DFT results

formula; symmetry; method; result
ZnMg₅GeO₈; Immm, orthorhombic; r2SCAN meta-GGA; conventional cell volume (Z = 2) 297.9 Å³
TiK₂O₂F₂; P2₁/m, monoclinic; r²SCAN+rVV10; "cell volume (14 atoms) 205.8 Å³; volume per atom 14.70 Å³"
wurtzite InP; P6₃mc, hexagonal; DFT (PBE); "unit cell volume 105.7 Å³; number of formula units Z 2"
Sn₂SeTe; Cm, monoclinic; rev-vdW-DF2; "unit-cell volume 239.3 Å³; number of formula units Z 2"
HfZrAsP; R3m; r²SCAN+SOC; "volume of the unit cell (hexagonal axes) 229.2 Å³; number of formula units Z 3"
Al₂Pt₂Ca; P4/nmm, tetragonal; r²SCAN+rVV10; cell volume V (Z = 2) 182.9 Å³
Al3Se2S2; C2/m; r²SCAN+D3(BJ); "cell volume 261.0 Å³; number of formula units Z 2"
Ti₆ON₂; P3̄1m, trigonal; r2SCAN meta-GGA; "unit cell volume 110.3 Å³; number of formula units Z 1"
CdSnSe2; C2/m; PET-OMAD-S (machine-learned potential); "unit cell volume 193.1 Å³; number of formula units Z 2"
Ac2NiCoO6; Fm-3m; r2SCAN meta-GGA; "cell volume V (40 atoms) 474.0 Å³; volume per atom 11.85 Å³"
CoAuSn8; C222; vdW-DF-cx; volume of the unit cell (20 atoms) 481.5 Å³
Li2LaAs2; P-3m1; r2SCAN meta-GGA; "unit-cell volume 116.3 Å³; number of atoms in the cell 5"
NaRbTe; F4̄3m, cubic; PBE+D3; "unit cell volume 520.6 Å³; number of atoms in the cell 12"
NiSiGe; P4/mmm; DFT (PBEsol); "unit-cell volume 169.4 Å³; number of formula units Z 4; volume per atom 14.12 Å³"
RuMgYH₆; F4̄3m, cubic; r2SCAN meta-GGA; "cell volume (36 atoms) 325.4 Å³; volume per atom 9.040 Å³"
Bi₂O₅; C2/c, monoclinic; MACE-MPA-0 (machine-learned potential); "conventional cell volume 403.3 Å³; number of formula units Z 4"